Computed values

dimolybdenum phosphide (101) surface (Pnma) by DFT-r2SCAN -> γ_surf 1.93 J/m²
RhCo (110) surface (I41/amd), 7.7 Å thick layer by MACE-MPA-0 (machine-learned potential) -> γ_surf 2.38 J/m²
Ti3InC2 MAX phase (10-10) surface by DFT-r2SCAN -> γ_surf 2.03 J/m²
SrGa4ThN6 (010) surface (Cm) by DFT-PBEsol -> γ_surf 1.20 J/m²